Simulation summary

compound  symmetry  theory  result
AuSrNaSe2  P2/c, no. 13  r2SCAN+rVV10  nearest neighbours (Au–Se) 2.43 Å; nearest neighbours (Na–Se) 2.93 Å; nearest neighbours (Sr–Se) 3.11 Å
NiFeP2O8  R3, no. 146  r²SCAN  nearest neighbours (P–O) 1.51 Å; nearest neighbours (Fe–O) 1.86 Å; nearest neighbours (Ni–O) 1.86 Å
CrInO2  R-3m, no. 166  r2SCAN+U  nearest neighbours (Cr–O) 2.00 Å; nearest neighbours (In–O) 2.25 Å
K3PoF  Pm-3m, no. 221  r2SCAN+rVV10  nearest neighbours (K–F) 2.64 Å; nearest neighbours (K–Po) 3.73 Å
Sn2InMnSe4  P2/m, no. 10  r2SCAN+rVV10  nearest neighbours (Mn–Se) 2.77 Å; nearest neighbours (In–Se) 2.88 Å; nearest neighbours (Sn–Se) 2.93 Å
ZnNiPr  P-62m, no. 189  r²SCAN  nearest neighbours (Ni–Zn) 2.53 Å; nearest neighbours (Pr–Ni) 2.90 Å
Sn4AlPd3Sr2  P-4m2, no. 115  r²SCAN  nearest neighbours (Pd–Sn) 2.67 Å; nearest neighbours (Al–Sn) 2.76 Å; nearest neighbours (Sr–Sn) 3.45 Å
ZnNiF5  C2/c  r2SCAN+U  nearest neighbours (Ni–F) 1.80 Å; nearest neighbours (Zn–F) 1.95 Å
Ni4As3Se5  R3, no. 146  r²SCAN  nearest neighbours (Ni–As) 2.41 Å; nearest neighbours (Se–Se) 2.42 Å; nearest neighbours (As–Se) 2.44 Å
Zn11CuLa  C2/m, no. 12  r²SCAN  nearest neighbours (Cu–Zn) 2.52 Å; nearest neighbours (Zn–Zn) 2.52 Å; nearest neighbours (La–Zn) 3.18 Å
Y2Au3InAl4  P-4m2  r²SCAN  nearest neighbours (Au–Al) 2.43 Å; nearest neighbours (In–Al) 2.69 Å; nearest neighbours (Y–Al) 3.25 Å
Al9Ga2Zn  P4/mmm, no. 123  r²SCAN  nearest neighbours (Al–Al) 2.80 Å; nearest neighbours (Zn–Al) 2.80 Å; nearest neighbours (Ga–Al) 2.82 Å
Rb5H4At  C2/m, no. 12  r2SCAN+rVV10  nearest neighbours (Rb–H) 2.86 Å; nearest neighbours (Rb–At) 3.67 Å
C12H17NOZn  P-1, no. 2  r2SCAN+rVV10  nearest neighbours (H–C) 1.08 Å; nearest neighbours (C–O) 1.31 Å; nearest neighbours (N–C) 1.32 Å; nearest neighbours (Zn–C) 1.96 Å
Al3Y2Ge  Pmm2, no. 25  r²SCAN  nearest neighbours (Al–Ge) 2.45 Å; nearest neighbours (Al–Al) 2.47 Å; nearest neighbours (Y–Al) 3.17 Å; nearest neighbours (Y–Ge) 3.17 Å
Ir6TiMg5  Immm, no. 71  r²SCAN  nearest neighbours (Ti–Ir) 2.62 Å; nearest neighbours (Mg–Ir) 2.65 Å
BeIrKH6  P312, no. 149  r²SCAN  nearest neighbours (Ir–H) 1.66 Å; nearest neighbours (Be–H) 1.74 Å; nearest neighbours (K–H) 2.49 Å
PtLaPO  P4/nmm, no. 129  r²SCAN  nearest neighbours (La–O) 2.40 Å; nearest neighbours (Pt–P) 2.40 Å
AuAg6Pd  P-6m2, no. 187  r²SCAN  nearest neighbours (Ag–Ag) 2.85 Å; nearest neighbours (Ag–Au) 2.88 Å; nearest neighbours (Pd–Ag) 2.88 Å
Mg2ZrS4  P4122  r²SCAN  nearest neighbours (Mg–S) 2.44 Å; nearest neighbours (Zr–S) 2.51 Å
strontium mononitride  C2/m, no. 12  r²SCAN  nearest neighbours (N–N) 1.24 Å; nearest neighbours (Sr–N) 2.54 Å
Co2Fe5  R-3m, no. 166  r²SCAN  nearest neighbours (Fe–Co) 2.44 Å; nearest neighbours (Fe–Fe) 2.44 Å
MgNaHSe  R-3m, no. 166  r²SCAN  nearest neighbours (Mg–H) 1.81 Å; nearest neighbours (Na–H) 2.55 Å; nearest neighbours (Mg–Se) 2.57 Å; nearest neighbours (Na–Se) 3.04 Å
K3Sc3ZrTe8  R-3m  r2SCAN+rVV10  nearest neighbours (Sc–Te) 2.93 Å; nearest neighbours (Zr–Te) 2.94 Å; nearest neighbours (K–Te) 3.45 Å